Calculated properties

1. 4H-Cu [P63/mmc]: GFN1-xTB (tight binding) cell volume 55.95 Å³, number of atoms in the cell 4, volume per atom 13.99 Å³
2. C13P2 [R-3m]: PET-MAD-S 1.6 (machine-learned potential) cell volume (hexagonal axes, Z = 3) 318.7 Å³, volume per atom 7.083 Å³
3. Sc5Zr4Zn [P4/mmm]: r²SCAN unit-cell volume 227.3 Å³, number of formula units Z 1
4. aluminium arsenate [I-4, #82]: MACE-MPA-0+D3(BJ) (machine-learned potential) conventional cell volume 199.7 Å³, number of formula units Z 2
5. Ni12Gd2As7 [P-6, #174]: PBE+U unit-cell volume 292.7 Å³, number of formula units Z 1
6. Zn2NCl [Pna21, #33]: r²SCAN conventional cell volume 270.1 Å³, number of atoms in the cell 16
7. YScCu [I4mm]: LAK unit cell volume 141.8 Å³, number of atoms in the cell 6
8. BiGaIr2Nb2 [I-42d, #122]: MACE-MPA-0 (machine-learned potential) cell volume 483.9 Å³, number of formula units Z 4, volume per atom 20.16 Å³
9. Ag5In3 [Pm, #6]: GGA-PBEsol cell volume (8 atoms) 151.2 Å³
10. Bi2Be3P4 [P-3m1, #164]: r2SCAN+rVV10 volume of the conventional unit cell (Z = 1) 156.2 Å³
11. ordered AlAs0.5Sb0.5 [P3m1, #156]: r²SCAN conventional cell volume (4 atoms) 104.4 Å³
12. HfLaSbO6 [P312, #149]: SevenNet-l3i5 (machine-learned potential) cell volume 132.6 Å³, number of formula units Z 1
13. Hf2S3Se [R3m]: rVV10 cell volume (hexagonal axes) 837.5 Å³, number of atoms in the cell 36
14. CaB9N [R-3m]: r²SCAN unit-cell volume (hexagonal axes) 543.8 Å³, number of formula units Z 6, volume per atom 8.240 Å³
15. MnGeAs2 [I-42d]: revTPSS unit cell volume 367.7 Å³, number of atoms in the cell 16
16. PbSc3 [Pm-3m, #221]: r²SCAN conventional cell volume 94.44 Å³, number of atoms in the cell 4, volume per atom 23.61 Å³
17. Ga2ZnPoTe3 [Cm, #8]: r²SCAN unit cell volume (Z = 2) 438.4 Å³
18. AlYPAs [P3m1, #156]: WC unit cell volume 212.8 Å³, number of atoms in the cell 8
19. PdV [Pmma, #51]: HSE06 cell volume V 55.14 Å³, number of formula units Z 2
20. AgCuZrMg [F-43m, #216]: LDA cell volume (16 atoms) 265.0 Å³, volume per atom 16.56 Å³
21. Sr3MgO [Pm-3m]: GGA-PBEsol cell volume 144.3 Å³, number of formula units Z 1, volume per atom 28.87 Å³
22. C49 titanium disilicide [Cmcm, #63]: vdW-DF-cx volume of the conventional unit cell (Z = 4) 170.8 Å³
23. Zn8S5Se3 [P3m1, #156]: PBE+D3(BJ) cell volume V 329.9 Å³, number of formula units Z 1
24. Ru3W [Pm-3m, #221]: LAK cell volume (4 atoms) 58.16 Å³, volume per atom 14.54 Å³
25. In2Ag4Au3 [C2/m, #12]: r²SCAN unit cell volume (Z = 2) 328.6 Å³, volume per atom 18.25 Å³
26. Sc2CO [P63mc]: r²SCAN volume of the unit cell 107.8 Å³, number of atoms in the cell 8
27. NbTa2AsSb2 [Amm2, #38]: LDA cell volume (Z = 2) 230.4 Å³
28. barium disulfide [I4/mcm, #140]: HSEsol unit cell volume 319.6 Å³, number of formula units Z 4
29. GaAlPSb [P3m1]: vdW-DF3-opt2 volume of the conventional unit cell (4 atoms) 98.35 Å³
30. Sc2Sr2O5 [C2/m, #12]: r²SCAN cell volume V 265.5 Å³, number of atoms in the cell 18
31. manganese monosulfide [P63/mmc, #194]: LDA volume of the unit cell (4 atoms) 49.01 Å³
32. LiBiTi2O6 [P4/mmm]: GGA-PBE volume of the unit cell (Z = 1) 117.5 Å³